DFT-LDA run on BaRu2S4O2 (No. 5) finished: unit-cell volume (Z = 2) = 343.5 Å³, volume per atom = 19.09 Å³